Q: What does MACE-MPA-0 (machine-learned potential) give for the Ti-Co-Cu compound TiCo4Cu (F-43m)?
A: The unit-cell volume (24 atoms) is 290.3 Å³ and the volume per atom is 12.10 Å³.

Task: estimate the rVV10 result for Al2Se5 (C2/m).
Answer: unit-cell volume 359.7 Å³ and number of atoms in the cell 14